Simulation summary

When ZrRuCoAl (space group F$\bar{4}$3m, no. 216) is calculated with PET-OMat-S (machine-learned potential), the volume of the unit cell (16 atoms) is 235.9 Å³ and the volume per atom is 14.74 Å³. We ran PBEsol on LaAg$_4$Si$_2$ (space group P2/m, no. 10) and found that its volume of the unit cell is 129.3 Å³ and its number of formula units Z is 1. When MgAlAsTe (space group R3m, no. 160) is calculated with r2SCAN+rVV10, the volume of the unit cell (hexagonal axes, Z = 3) is 327.4 Å³ and the volume per atom is 27.28 Å³. We ran CHGNet 0.3.0 (machine-learned potential) on La$_2$TiMnO$_6$ (space group P4/mmm, no. 123) and found that its volume of the unit cell is 125.9 Å³ and its number of atoms in the cell is 10. When LaWBO$_6$ (space group P2$_1$, no. 4) is calculated with HSE06, the volume of the unit cell (18 atoms) is 230.8 Å³. We ran HSE06 on LaBiO$_2$Te (space group I4mm, no. 107) and found that its volume of the unit cell (10 atoms) is 211.0 Å³. We ran LDA on W4Ni3 (space group P6/mmm) and found that its volume of the unit cell is 90.74 Å³, its number of formula units Z is 1 and its volume per atom is 12.96 Å³. When Ba4IrO6 (space group R-3c) is calculated with r2SCAN, the volume of the unit cell (hexagonal axes, 66 atoms) is 1150 Å³. When Be2PN3 (space group Cmc21) is calculated with PET-OMAD-S (machine-learned potential), the volume of the unit cell (Z = 4) is 187.3 Å³. When MgZnSi (space group F$\bar{4}$3m, no. 216) is calculated with HISS, the volume of the unit cell (Z = 4) is 224.2 Å³ and the volume per atom is 18.68 Å³. When CoMoSe$_4$ (space group P3m1, no. 156) is calculated with r2SCAN+rVV10, the volume of the unit cell (6 atoms) is 116.8 Å³ and the volume per atom is 19.46 Å³. We ran PBEsol on Ta$_3$SiC (space group Cmcm, no. 63) and found that its volume of the unit cell is 279.7 Å³ and its number of formula units Z is 4. When BaZrO$_3$ (space group R$\bar{3}$, no. 148) is calculated with MACE-MPA-0 (machine-learned potential), the volume of the unit cell (hexagonal axes) is 510.0 Å³ and the number of atoms in the cell is 30. When ScPS$_4$ (space group P$\bar{1}$, no. 2) is calculated with rVV10, the volume of the unit cell is 266.5 Å³, the number of atoms in the cell is 12 and the volume per atom is 22.21 Å³. We ran r2SCAN+rVV10 on Zn$_{10}$Fe$_3$P$_{11}$S$_{36}$ (space group P1, no. 1) and found that its volume of the unit cell (60 atoms) is 1187 Å³. We ran r2SCAN on Nb2C (space group P-3m1) and found that its volume of the unit cell is 42.36 Å³, its number of atoms in the cell is 3 and its volume per atom is 14.12 Å³. We ran r2SCAN+D4 on HgAuSI (space group P2$_1$/m, no. 11) and found that its volume of the unit cell is 239.4 Å³ and its number of formula units Z is 2. When WGeSi (space group Cmmm, no. 65) is calculated with MACE-MPA-0 (machine-learned potential), the volume of the unit cell (12 atoms) is 173.0 Å³. We ran r2SCAN on Ba$_3$B$_2$ (space group P4/mmm, no. 123) and found that its volume of the unit cell is 3056 Å³ and its number of atoms in the cell is 75. We ran r2SCAN+rVV10 on Mn$_2$CdGe (space group I4mm, no. 107) (remark: doubtful: the cells may be in different spin or electronic states, so their differences needn't come from the stated change) and found that its volume of the unit cell is 116.9 Å³ and its number of formula units Z is 2. We ran r2SCAN on Sc4Ni3Pt2 (space group C2/m) and found that its volume of the unit cell is 292.3 Å³, its number of formula units Z is 2 and its volume per atom is 16.24 Å³. When IrBe$_2$Zn (space group Fm$\bar{3}$m, no. 225) is calculated with r2SCAN, the volume of the unit cell (Z = 4) is 172.6 Å³ and the volume per atom is 10.79 Å³. When Hf2ZnN (space group C2/m) is calculated with r2SCAN, the volume of the unit cell (8 atoms) is 123.0 Å³ and the volume per atom is 15.38 Å³. We ran vdW-DF3-opt2 on Ca$_5$Ag (space group C2/m, no. 12) and found that its volume of the unit cell is 420.2 Å³, its number of atoms in the cell is 12 and its volume per atom is 35.02 Å³.